Calculations on B2 cesium chloride with DFT (LDA) yield a volume of the unit cell (Z = 1) of 62.22 Å³.
With DFT-PBE, we obtain for GaAl3O6 in Cm a volume of the unit cell of 199.2 Å³ and a number of formula units Z of 2.
With DFT-r2SCAN, we obtain for NbCo4Sb2Te2 in P4_2/m a volume of the unit cell of 354.4 Å³, a number of formula units Z of 2 and a volume per atom of 19.69 Å³.
With HISS, we obtain for Mg6SiSn in Amm2 a volume of the unit cell of 342.0 Å³ and a number of formula units Z of 2.